Ca₂Cu₂Al (No. 15) by DFT-r2SCAN → reflectivity at 450 nm 66 %, reflectivity at 550 nm 70 %, reflectivity at 633 nm 71 %, reflectivity at 650 nm 72 %
Hg2SnI2 (Cmmm) by r²SCAN+rVV10 → reflectivity at 450 nm 37 %, reflectivity at 550 nm 41 %, reflectivity at 633 nm 40 %, reflectivity at 650 nm 40 %